Calculated properties

crystal & space group & theory & result \\
\hline
CaGeO3 & R-3 & HSE & conventional cell volume (hexagonal axes) 346.8 Å³; number of formula units Z 6; volume per atom 11.56 Å³ \\
B2 NiSi & Pm-3m & GGA-PBE & conventional cell volume (Z = 1) 22.82 Å³ \\